Calculations on the point defect Na_Mo in α-molybdenum diboride (on 1 of 18 sublattice sites) with DFT (r2SCAN) yield a change in volume per atom of 0.150 %.